formula  symmetry  case  method  remark  result
C26H34Br2N2  P-1, triclinic  -  r2SCAN+rVV10  -  occupation n_2p per C atom 2.9; band center ε_2p − E_VBM of occupied C states -4.74 eV; occupation n_1s per H atom 0.7; band center ε_1s − E_VBM of occupied H states -5.14 eV; occupation n_2p per N atom 3.8; band center ε_2p − E_VBM of occupied N states -3.83 eV
TaN (11-20) [P-6m2]/orthorhombic SrCaSn (001)  -  -  r2SCAN+rVV10 with HSE06 band edges  this method failed a lab check: a barrier's change between two metals on one substrate  electron injection barrier 0.56 eV; hole injection barrier 0.06 eV
VCo2Cu  Fm-3m, cubic  -  DFT-r2SCAN  -  largest local spin moment inside an integration sphere 1.54 Bohr magnetons
Na2MnFe2(PO4)3  C2/c, monoclinic  -  DFT-HSE06  -  optical permittivity ε_opt 4.00; real part of the refractive index 2.00; birefringence Δn 0.451; optical reflectivity at photon energies below E_g 0.111; electronic part of the polarisability (α_el) 26.5 Å³ per formula unit
Hf2SnS6  P-3m1, trigonal  1.5 GPa  rVV10  -  volume per atom 22 Å³/atom
MnH2Se2O8  P21/c, monoclinic  -  r2SCAN+U  -  bandgap pressure coefficient α_P -95.5 meV/GPa; calculated band-gap deformation potential dE_g/d ln V 2.41 eV; calculated direct-gap volume deformation potential a_V 2.42 eV; d ln M/d ln V 0.01; bulk modulus of elasticity 25.2 GPa
Sr2RhIrO8  P-1, triclinic  -  DFT-r2SCAN  without LO-TO splitting  ω_max(Γ) 780 1/cm
Fe2AlSi  P4/mmm, tetragonal  -  DFT-r2SCAN  -  real dielectric function ε_1(633 nm) 8.5; dielectric loss factor ε″ at 633 nm wavelength 16
Ag2InGaTe4  I-4, tetragonal  In_Ag center, on the 2a site, fractional coordinates 0, 0, 0  r2SCAN+rVV10 with HSE06 band edges  -  zero-phonon line energy E_ZPL for capture of a hole by the defect with charge 0 0.69 eV; Franck-Condon shift d_FC for capture of a hole by a center of charge 0 0.37 eV
orthorhombic Sb2Se3 (101)/cubic CaF2 (110) heterointerface  -  -  r2SCAN+rVV10 with HSE06 band edges  -  valence band offset of the film with respect to the substrate 3.17 eV; conduction band offset of the film with respect to the substrate -4.98 eV
MgRhPdCu  F-43m, cubic  -  DFT-r2SCAN  -  Rh 4d partial density of states at the Fermi level per eV per Rh atom 1.70; Pd 4d partial density of states at the Fermi level per eV per Pd atom 0.52; Cu 3d partial density of states at the Fermi level per eV per Cu atom 0.43
Ba6RhO  P-31m, trigonal  -  r2SCAN+rVV10  metallic, and in good metals electrons carry most of the heat  ratio of bulk modulus to shear modulus 2.53; v_l 2.08 km/s; shear wave velocity 1.06 km/s; average speed of sound 1.19 km/s; Debye characteristic temperature 99 K; minimum lattice contribution to the thermal conductivity 0.18 W m-1 K-1